Calculated properties

Crystal	Space group	Case	Theory	Remark	Result
Zn2Ge2As3P	C2	Li on Zn's site	r2SCAN with HSE06 band edges	-	transition level ε(0/−) measured from the VBM 0.02 eV; transition level ε(0/−) measured down from the CBM 1.33 eV
trigonal tungsten sulfoselenide	P-3m1	Pm substituting for W (Pm_{W})	HSE06 hybrid DFT	further charges may be stable; 4f levels left out	transition level ε(0/−) measured from the VBM 0.29 eV; transition level ε(0/−) measured down from the CBM 1.10 eV
gamma-bismuth triborate	-	B monovacancy (V_{B}), 4e (0.32, 0.66, 0.79)	HSE06 hybrid DFT	-	transition level ε(3+/+) measured from the VBM 0.87 eV; transition level ε(3+/+) measured down from the CBM 4.06 eV
cubic Y2O3	Ia-3	Ca on Y's site next to Ge on Y's site	r2SCAN meta-GGA	some electrons of Ca_Y–Ge_Y(-3) may be the host's own	transition level ε(2−/3−) measured from the VBM 4.51 eV
rhombohedral Ba₂NdSbO₆	R-3	N substituting for O (N_{O})	DD-RSH-CAM	further charges may be stable; 4f levels left out	transition level ε(3+/2+) measured from the VBM 1.19 eV; transition level ε(3+/2+) measured down from the CBM 5.95 eV
antiperovskite Na₃OCl	-	N substituting for O (N_{O})	DD-RSH-CAM	-	transition level ε(+/0) measured from the VBM 3.30 eV; transition level ε(+/0) measured down from the CBM 2.68 eV; transition level ε(0/−) measured from the VBM 5.13 eV; transition level ε(0/−) measured down from the CBM 0.85 eV
tetragonal Cd₄TeSe₂S	I-42m	Se monovacancy (V_{Se})	r2SCAN+rVV10 with HSE06 band edges	further charges may be stable	transition level ε(2+/0) measured from the VBM 0.86 eV; transition level ε(2+/0) measured down from the CBM 0.69 eV
monoclinic Ir₃Si₅	P2₁/c	Al substituting for Si (Al_{Si}), 4e (0.14, 0.11, 0.89)	HSE06 hybrid DFT	-	transition level ε(0/−) measured from the VBM 0.01 eV; transition level ε(0/−) measured down from the CBM 1.49 eV
tetragonal InGaN₂	I-42d	Ga monovacancy (V_{Ga})	r2SCAN with HSE06 band edges	-	transition level ε(3+/+) measured from the VBM 0.77 eV; transition level ε(3+/+) measured down from the CBM 0.73 eV; transition level ε(+/0) measured from the VBM 1.49 eV; transition level ε(+/0) measured down from the CBM 0.01 eV
orthorhombic magnesium aluminate	Cmcm	Tm substituting for Mg (Tm_{Mg})	r2SCAN with HSE06 band edges	further charges may be stable; 4f levels left out	transition level ε(+/0) measured from the VBM 6.76 eV; transition level ε(+/0) measured down from the CBM 0.36 eV
rhombohedral HgCdTeSe	R3m	F substituting for Se (F_{Se})	HSE06 hybrid DFT	-	transition level ε(+/0) measured from the VBM 0.40 eV; transition level ε(+/0) measured down from the CBM 0.00 eV
monoclinic lithium hafnate	C2/c	O monovacancy (V_{O}), 8f site, fractional coordinates 0.23, 0.42, 0.51	HSE06 hybrid DFT	further charges may be stable	transition level ε(2+/+) measured from the VBM 3.78 eV; transition level ε(2+/+) measured down from the CBM 2.24 eV; transition level ε(+/0) measured from the VBM 4.54 eV; transition level ε(+/0) measured down from the CBM 1.48 eV; transition level ε(0/2−) measured from the VBM 5.96 eV; transition level ε(0/2−) measured down from the CBM 0.05 eV
rhombohedral TlNdS₂	R-3m	antisite Nd on the Tl sublattice (Nd_{Tl})	r2SCAN+rVV10 with HSE06 band edges	further charges may be stable; 4f levels left out	transition level ε(2+/+) measured from the VBM 2.06 eV; transition level ε(2+/+) measured down from the CBM 0.09 eV; transition level ε(+/0) measured from the VBM 2.13 eV; transition level ε(+/0) measured down from the CBM 0.02 eV
Ta3SBr7	Cm	F on Br's site, site 4b at 0.18 0.25 0.27	DD-RSH-CAM	-	transition level ε(+/0) measured from the VBM 0.40 eV; transition level ε(+/0) measured down from the CBM 1.63 eV
KTP-type rubidium titanyl phosphate	-	Rb monovacancy (V_{Rb}), 4a site at (0.11, 0.19, 0)	r2SCAN with HSE06 band edges	further charges may be stable	transition level ε(+/−) measured from the VBM 1.15 eV; transition level ε(+/−) measured down from the CBM 3.64 eV
Ba3ThSe5S2	Imm2	F on S's site	HSE06 hybrid DFT	-	transition level ε(+/−) measured from the VBM 0.92 eV; transition level ε(+/−) measured down from the CBM 1.57 eV
orthorhombic Hf₂N₂S	Immm	antisite N on the S sublattice (N_{S})	r2SCAN with HSE06 band edges	-	transition level ε(0/−) measured from the VBM 0.37 eV; transition level ε(0/−) measured down from the CBM 2.84 eV
skutterudite IrP3	Im-3	Ir vacancy	r2SCAN with HSE06 band edges	further charges may be stable	transition level ε(0/−) measured from the VBM 0.01 eV; transition level ε(0/−) measured down from the CBM 0.71 eV; transition level ε(−/2−) measured from the VBM 0.04 eV; transition level ε(−/2−) measured down from the CBM 0.69 eV; transition level ε(2−/3−) measured from the VBM 0.08 eV; transition level ε(2−/3−) measured down from the CBM 0.64 eV
monoclinic rubidium lanthanum tungstate	C2/m	N substituting for O (N_{O}), lattice site 4i, frac. coords [0.49, 0, 0.65]	r2SCAN with HSE06 band edges	further charges may be stable	transition level ε(3+/+) measured from the VBM 1.27 eV; transition level ε(3+/+) measured down from the CBM 3.93 eV; transition level ε(+/0) measured from the VBM 1.42 eV; transition level ε(+/0) measured down from the CBM 3.78 eV; transition level ε(0/−) measured from the VBM 2.20 eV; transition level ε(0/−) measured down from the CBM 3.00 eV
beta-gallium oxide	C2/m	Ca substituting for Ga adjacent to Li at an interstitial site (Ca_{Ga}–Liᵢ)	HSE06 hybrid DFT	-	transition level ε(+/0) measured from the VBM 0.50 eV; transition level ε(+/0) measured down from the CBM 3.68 eV
MgGeTe2	R-3m	V on Mg's site	r2SCAN+rVV10 with HSE06 band edges	-	transition level ε(+/0) measured from the VBM 0.18 eV; transition level ε(+/0) measured down from the CBM 0.45 eV
rhombohedral Ba₄Nb₂TeO₁₂	R3m	Te self-interstitial (Teᵢ)	HSE06 hybrid DFT	further charges may be stable	transition level ε(6+/5+) measured from the VBM 2.40 eV; transition level ε(6+/5+) measured down from the CBM 2.03 eV; transition level ε(5+/4+) measured from the VBM 2.46 eV; transition level ε(5+/4+) measured down from the CBM 1.97 eV
chalcopyrite silver indium selenide	I-42d	Se monovacancy (V_{Se})	DD-RSH-CAM	-	transition level ε(2+/0) measured from the VBM 0.51 eV; transition level ε(2+/0) measured down from the CBM 0.79 eV
orthorhombic Sr₇GeN₆	Pbcn	Ge monovacancy (V_{Ge})	r2SCAN with HSE06 band edges	-	transition level ε(4+/3+) measured from the VBM 0.52 eV; transition level ε(4+/3+) measured down from the CBM 1.63 eV; transition level ε(3+/+) measured from the VBM 1.21 eV; transition level ε(3+/+) measured down from the CBM 0.94 eV; transition level ε(−/4−) measured from the VBM 1.75 eV; transition level ε(−/4−) measured down from the CBM 0.40 eV